La2Mg16Al (R3m) by r2SCAN meta-GGA (remark: metallic, and in good metals electrons carry most of the heat) → K/G 1.19, compressional wave velocity 5.91 km s⁻¹, transverse wave speed cT 3.72 km s⁻¹, average sound velocity 4.10 km s⁻¹, Debye temperature (ΘD) 421 K, minimum lattice thermal conductivity 0.89 W/(m K)
La2Au2SnSi (lanthanum gold tin silicide) (P3m1) by r2SCAN meta-GGA (remark: metallic, and in good metals electrons carry most of the heat) → K/G 2.21, compressional wave velocity 3.76 km s⁻¹, transverse wave speed cT 2.00 km s⁻¹, average sound velocity 2.23 km s⁻¹, Debye temperature (ΘD) 227 K, minimum lattice thermal conductivity 0.50 W/(m K)
BiVO3F (P21/c) by r²SCAN+U → K/G 1.69, compressional wave velocity 4.17 km s⁻¹, transverse wave speed cT 2.40 km s⁻¹, average sound velocity 2.66 km s⁻¹, Debye temperature (ΘD) 331 K, minimum lattice thermal conductivity 0.87 W/(m K)
EuHgSn (P63mc) by r2SCAN meta-GGA (remark: metallic, and in good metals electrons carry most of the heat) → K/G 1.65, compressional wave velocity 3.03 km s⁻¹, transverse wave speed cT 1.75 km s⁻¹, average sound velocity 1.95 km s⁻¹, Debye temperature (ΘD) 192 K, minimum lattice thermal conductivity 0.40 W/(m K)
AgCu2F5 (silver copper fluoride) (Cmcm) by r2SCAN meta-GGA → K/G 3.38, compressional wave velocity 3.97 km s⁻¹, transverse wave speed cT 1.83 km s⁻¹, average sound velocity 2.06 km s⁻¹, Debye temperature (ΘD) 262 K, minimum lattice thermal conductivity 0.78 W/(m K)
La5MnOs3O16 (P-1) by r²SCAN+U → K/G 2.44, compressional wave velocity 5.38 km s⁻¹, transverse wave speed cT 2.77 km s⁻¹, average sound velocity 3.10 km s⁻¹, Debye temperature (ΘD) 393 K, minimum lattice thermal conductivity 1.1 W/(m K)
C24H30O18P6Tb2 (P-1) by r²SCAN+rVV10 → K/G 2.04, compressional wave velocity 3.69 km s⁻¹, transverse wave speed cT 2.01 km s⁻¹, average sound velocity 2.25 km s⁻¹, Debye temperature (ΘD) 308 K, minimum lattice thermal conductivity 0.91 W/(m K)
LaPt5Al2 (Immm) by r2SCAN meta-GGA (remark: metallic, and in good metals electrons carry most of the heat) → K/G 2.65, compressional wave velocity 4.24 km s⁻¹, transverse wave speed cT 2.13 km s⁻¹, average sound velocity 2.39 km s⁻¹, Debye temperature (ΘD) 273 K, minimum lattice thermal conductivity 0.70 W/(m K)
intermetallic BaAu2Bi2 (P21/m) by r²SCAN+rVV10 (remark: metallic, and in good metals electrons carry most of the heat) → K/G 3.35, compressional wave velocity 2.83 km s⁻¹, transverse wave speed cT 1.31 km s⁻¹, average sound velocity 1.47 km s⁻¹, Debye temperature (ΘD) 144 K, minimum lattice thermal conductivity 0.33 W/(m K)
intermetallic NbNi2Rh (Pmmn) by r2SCAN meta-GGA (remark: metallic, and in good metals electrons carry most of the heat) → K/G 2.56, compressional wave velocity 6.05 km s⁻¹, transverse wave speed cT 3.07 km s⁻¹, average sound velocity 3.44 km s⁻¹, Debye temperature (ΘD) 437 K, minimum lattice thermal conductivity 1.2 W/(m K)
Sr6Au(CN2)2N3 (P21212) by r2SCAN meta-GGA → K/G 2.21, compressional wave velocity 4.51 km s⁻¹, transverse wave speed cT 2.39 km s⁻¹, average sound velocity 2.68 km s⁻¹, Debye temperature (ΘD) 305 K, minimum lattice thermal conductivity 0.76 W/(m K)
Ti4C2BiS (P-6m2) by r2SCAN meta-GGA (remark: metallic, and in good metals electrons carry most of the heat) → K/G 1.76, compressional wave velocity 6.19 km s⁻¹, transverse wave speed cT 3.52 km s⁻¹, average sound velocity 3.91 km s⁻¹, Debye temperature (ΘD) 481 K, minimum lattice thermal conductivity 1.3 W/(m K)
cubic perovskite AgMgF3 by r2SCAN meta-GGA → K/G 2.09, compressional wave velocity 5.38 km s⁻¹, transverse wave speed cT 2.91 km s⁻¹, average sound velocity 3.25 km s⁻¹, Debye temperature (ΘD) 423 K, minimum lattice thermal conductivity 1.2 W/(m K)
intermetallic ScMgGa4 (Immm) by r2SCAN meta-GGA (remark: metallic, and in good metals electrons carry most of the heat) → K/G 1.61, compressional wave velocity 4.98 km s⁻¹, transverse wave speed cT 2.90 km s⁻¹, average sound velocity 3.22 km s⁻¹, Debye temperature (ΘD) 368 K, minimum lattice thermal conductivity 0.88 W/(m K)
Zr3CBi (Cmcm) by r2SCAN meta-GGA (remark: metallic, and in good metals electrons carry most of the heat) → K/G 1.93, compressional wave velocity 5.01 km s⁻¹, transverse wave speed cT 2.77 km s⁻¹, average sound velocity 3.09 km s⁻¹, Debye temperature (ΘD) 342 K, minimum lattice thermal conductivity 0.81 W/(m K)
intermetallic V12IrSn3 (Pmmm) by r2SCAN meta-GGA (remark: metallic, and in good metals electrons carry most of the heat) → K/G 1.91, compressional wave velocity 5.42 km s⁻¹, transverse wave speed cT 3.01 km s⁻¹, average sound velocity 3.35 km s⁻¹, Debye temperature (ΘD) 406 K, minimum lattice thermal conductivity 1.1 W/(m K)
Cs2K2TeO5 (P42/mnm) by r2SCAN meta-GGA → K/G 2.23, compressional wave velocity 3.79 km s⁻¹, transverse wave speed cT 2.01 km s⁻¹, average sound velocity 2.25 km s⁻¹, Debye temperature (ΘD) 245 K, minimum lattice thermal conductivity 0.58 W/(m K)
Na4UMo4O16 (sodium uranium molybdenum oxide) (I41/a) by r²SCAN+U → K/G 2.42, compressional wave velocity 4.15 km s⁻¹, transverse wave speed cT 2.14 km s⁻¹, average sound velocity 2.40 km s⁻¹, Debye temperature (ΘD) 289 K, minimum lattice thermal conductivity 0.77 W/(m K)
CaMnSi2O6 (C2/c) by r²SCAN+U → K/G 1.85, compressional wave velocity 7.21 km s⁻¹, transverse wave speed cT 4.04 km s⁻¹, average sound velocity 4.50 km s⁻¹, Debye temperature (ΘD) 592 K, minimum lattice thermal conductivity 1.7 W/(m K)
2-MnP4 (P-1) by r2SCAN meta-GGA → K/G 1.12, compressional wave velocity 8.74 km s⁻¹, transverse wave speed cT 5.58 km s⁻¹, average sound velocity 6.13 km s⁻¹, Debye temperature (ΘD) 749 K, minimum lattice thermal conductivity 1.9 W/(m K)
Pb2PtO4 (Pbam) by r2SCAN meta-GGA → K/G 2.88, compressional wave velocity 2.80 km s⁻¹, transverse wave speed cT 1.36 km s⁻¹, average sound velocity 1.53 km s⁻¹, Debye temperature (ΘD) 179 K, minimum lattice thermal conductivity 0.47 W/(m K)
RbSF5 (Pnma) by r2SCAN meta-GGA → K/G 2.42, compressional wave velocity 2.81 km s⁻¹, transverse wave speed cT 1.45 km s⁻¹, average sound velocity 1.63 km s⁻¹, Debye temperature (ΘD) 191 K, minimum lattice thermal conductivity 0.49 W/(m K)
AgCoAsO4 (I-4) by r²SCAN+U → K/G 5.47, compressional wave velocity 4.17 km s⁻¹, transverse wave speed cT 1.60 km s⁻¹, average sound velocity 1.81 km s⁻¹, Debye temperature (ΘD) 217 K, minimum lattice thermal conductivity 0.66 W/(m K)
Ba5Ga6H2 (P-3c1) by r2SCAN meta-GGA → K/G 1.87, compressional wave velocity 3.28 km s⁻¹, transverse wave speed cT 1.83 km s⁻¹, average sound velocity 2.04 km s⁻¹, Debye temperature (ΘD) 197 K, minimum lattice thermal conductivity 0.41 W/(m K)